{"compound": "LaAu2Ag2", "space_group": "I4/mmm", "method": "PBEsol+SOC", "calculated electronic band gap [eV]": 0.0}
{"compound": "Ag1 F4 La1", "space_group": "P4/mmm, no. 123", "method": "PBE0-1/3", "calculated electronic band gap [eV]": 6.6}